{"formula": "tetragonal RuCoCuAl", "sg": "P4mm", "xc": "HSE12s", "remark": "doubtful: the run may have ended in a false, metastable or unconverged electronic or spin state; another spin order may be lower", "magnetic moment per formula unit [μB]": 2.74}
{"formula": "T2-phase Ta5GeB2", "xc": "r2SCAN", "total spin moment per formula unit [μB]": 0.00}
{"formula": "rhombohedral PrMgPO", "sg": "R-3m", "xc": "PBEsol", "remark": "another spin order may be lower", "total spin moment [μB/formula unit]": 2.0}
{"formula": "C15 NbCr2", "xc": "SCAN", "magnetic moment [μB per formula unit]": 0.00}
{"formula": "Sc2ZrMoN4", "sg": "P2/c", "xc": "r2SCAN", "total magnetic moment [μB/formula unit]": 0.00}
{"formula": "Na2IrO3", "sg": "C2/m", "xc": "rSCAN", "net magnetic moment [μB per formula unit]": 1.00}
{"formula": "SrTlSb", "sg": "Pnma", "xc": "r²SCAN+rVV10", "magnetic moment [μB per formula unit]": 0.00}
{"formula": "tetragonal BaRhSi3", "sg": "I4mm", "xc": "r2SCAN", "total magnetic moment per formula unit [μB]": 0.00}
{"formula": "tetragonal ThNi2Si2", "sg": "I4/mmm", "xc": "r2SCAN", "magnetic moment [μB per formula unit]": 0.00}
{"formula": "tetragonal Ru2RhCo4Ni", "sg": "P4/mmm", "xc": "HLE17", "remark": "another spin order may be lower", "total magnetic moment [μB/formula unit]": 12.20}
{"formula": "orthorhombic Cu3Ga2VO6", "sg": "Cmcm", "xc": "r²SCAN+U", "remark": "the magnetic order is undecided", "total magnetic moment per formula unit [μB]": 2.00}
{"formula": "CeAgTeS", "sg": "R-3m", "xc": "r²SCAN+rVV10", "magnetic moment per formula unit [μB]": 1.0}
{"formula": "tetragonal Ba2CaH2O2", "sg": "I4/mmm", "xc": "HSE06", "magnetic moment [μB/formula unit]": 0.00}
{"formula": "chalcopyrite CuGaS2", "sg": "I-42d", "xc": "r2SCAN", "magnetic moment [μB per formula unit]": 0.00}
{"formula": "tetragonal MnFe5In4", "sg": "P4/mmm", "xc": "HSE12", "remark": "another spin order may be lower", "total spin moment per formula unit [μB]": 17.83}
{"formula": "CuMoO4-III", "sg": "P-1", "xc": "v2-sregTM", "remark": "not the ground state", "total spin moment [μB/formula unit]": 1.00}